BEEF-vdW run on chalcopyrite ZnSiP2 (I-42d) finished: cell volume V = 310.7 Å³, number of atoms in the cell = 16, volume per atom = 19.42 Å³
r2SCAN run on TiTaN (P2/m) finished: unit cell volume = 76.14 Å³, number of formula units Z = 2
r2SCAN run on Zr3TiN4 (R-3m) finished: conventional cell volume (hexagonal axes) = 274.3 Å³, number of formula units Z = 3
r2SCAN run on K2GaBC2 (C2/m) finished: unit cell volume (Z = 4) = 351.4 Å³
TM run on Y4NiCu3 (P4/mmm) finished: unit cell volume (Z = 1) = 159.7 Å³
r2SCAN run on LaYAg2 (P4/mmm) finished: unit-cell volume (4 atoms) = 103.1 Å³
PBEsol run on MoGa3 (Pm-3m) finished: unit cell volume = 60.14 Å³, number of atoms in the cell = 4, volume per atom = 15.04 Å³
r2SCAN run on RhIrCuSi (F-43m) finished: unit-cell volume = 201.3 Å³, number of formula units Z = 4
r2SCAN run on Cd2Zn2STe3 (Pm) (remark: doubtful: two programs disagree under PBEsol) finished: unit cell volume (8 atoms) = 234.7 Å³
vdW-DF3-opt2 run on Ca2CdSe3 (Immm) finished: conventional cell volume (12 atoms) = 316.2 Å³
r2SCAN+D4 run on Cd3H4O5 (P-3m1) finished: cell volume V (12 atoms) = 126.1 Å³
r2SCAN run on Rh2CuAl4 (P4/mmm) finished: cell volume V = 102.1 Å³, number of atoms in the cell = 7